Nb₂IrGa (Pmmm); r2SCAN; abs. cross section per particle volume (small sphere in water, 400–700 nm) 10 μm²/μm³; abs. cross section per particle volume (small sphere in water, 700–1350 nm) 5.4 μm²/μm³
NbVW₂ (Immm); r2SCAN; abs. cross section per particle volume (small sphere in water, 400–700 nm) 12 μm²/μm³; abs. cross section per particle volume (small sphere in water, 700–1350 nm) 4.3 μm²/μm³
Mg₂Ir₂AgZn₅ (P4/mbm); r2SCAN; abs. cross section per particle volume (small sphere in water, 400–700 nm) 20 μm²/μm³; abs. cross section per particle volume (small sphere in water, 700–1350 nm) 4.5 μm²/μm³
Th2ZrB6C3 (P6/mmm); r2SCAN; abs. cross section per particle volume (small sphere in water, 400–700 nm) 19 μm²/μm³; abs. cross section per particle volume (small sphere in water, 700–1350 nm) 6.4 μm²/μm³